DFT results

With r2SCAN+D3(BJ)-ATM, we obtain for a neutral Te vacancy (site 4 of 5) in Mg2Zn4SeTe5 (P3m1) (36-atom supercell, referenced to the pure elements) a defect formation energy of 3.59 eV.
With rev-vdW-DF2, we obtain for HfZr2Se6 (P-31c) a formation energy per atom of -1.37 eV atom⁻¹.
With HSE, we obtain for YbOsO3 (Cmcm) a maximum magnitude of the atomic-sphere moment μ(Yb) of 0.97 μ_B and a maximum magnitude of the atomic-sphere moment μ(Os) of 0.54 μ_B.
With r²SCAN, we obtain for Ga5O7(OH) (P6_3mc) a number of 4s electrons per gallium atom in filled states of 0.5, a VBM-referenced center of mass of the occupied Ga 4s partial DOS of -5.75 eV, a number of 4p electrons per gallium atom in filled states of 0.7, a VBM-referenced center of mass of the occupied Ga 4p partial DOS of -3.59 eV, a number of 2p electrons per oxygen atom in filled states of 4.9 and a VBM-referenced center of mass of the occupied O 2p partial DOS of -2.62 eV.